Compound	Symmetry	System	Functional	Mean in-plane stress, positive in tension [GPa]
FeIr$_2$Zn	P4/mmm	biaxially strained by +3% in the (001) plane	PBEsol	5.430